| crystal | symmetry | case | measured | method | result |
|---|---|---|---|---|---|
| Mg1 O2 Zn1 | P3m1, no. 156 | (0001) plane strained biaxially by -2% | - | PBEsol on HSE06 bands + SOC | 300 K electron mobility averaged over x, y and z 189.7 cm² V⁻¹ s⁻¹; μn (∥ strain plane, avg., 300 K) 206.2 cm² V⁻¹ s⁻¹; electron drift mobility at 300 K, perpendicular to the strain plane 156.7 cm² V⁻¹ s⁻¹ |
| 3C-SiC | F-43m, no. 216 | strained +2.25% in shear between [110] and [001] | unstrained SiC (3C, F-43m): hole mobility 0.004 m²/(V s) (300 K); unstrained SiC (β, F-43m): electron mobility 0.1 m²/(V s) (300 K, intrinsic) | PBEsol on HSE06 bands + SOC | 300 K electron mobility averaged over x, y and z 2100 cm² V⁻¹ s⁻¹; directionally averaged hole mobility at 300 K 344.9 cm² V⁻¹ s⁻¹ |